DFT results

cubic AgCuMo6 (space group No. 200) by PBEsol -> Poisson's ratio (Hill average) 0.336, longitudinal speed of sound in a polycrystal 5.975 km/s, transverse speed of sound in a polycrystal 2.973 km/s, elastic Debye temperature 403.3 K
cubic Rh6Hf2C (space group No. 225) by r2SCAN -> Poisson's ratio (Hill average) 0.307, longitudinal speed of sound in a polycrystal 5.554 km/s, transverse speed of sound in a polycrystal 2.929 km/s, elastic Debye temperature 403.9 K
CaZrCl6 (space group Fm-3m) by PBEsol -> Poisson's ratio (Hill average) 0.321, longitudinal speed of sound in a polycrystal 4.700 km/s, transverse speed of sound in a polycrystal 2.413 km/s, elastic Debye temperature 247.7 K
A15 PdTi3 by r2SCAN -> Poisson's ratio (Hill average) 0.365, longitudinal speed of sound in a polycrystal 5.633 km/s, transverse speed of sound in a polycrystal 2.601 km/s, elastic Debye temperature 345.7 K
cubic TaRhBa2O6 (space group No. 225) by r2SCAN -> Poisson's ratio (Hill average) 0.260, longitudinal speed of sound in a polycrystal 6.199 km/s, transverse speed of sound in a polycrystal 3.529 km/s, elastic Debye temperature 492.6 K
cubic Al3V2 (space group No. 213) by PBEsol -> Poisson's ratio (Hill average) 0.304, longitudinal speed of sound in a polycrystal 7.132 km/s, transverse speed of sound in a polycrystal 3.786 km/s, elastic Debye temperature 514.4 K
cubic InLaF6 (space group No. 225) by PBEsol -> Poisson's ratio (Hill average) 0.344
cubic GaCo4Nb (space group No. 216) by r2SCAN -> Poisson's ratio (Hill average) 0.332, longitudinal speed of sound in a polycrystal 6.240 km/s, transverse speed of sound in a polycrystal 3.131 km/s, elastic Debye temperature 458.3 K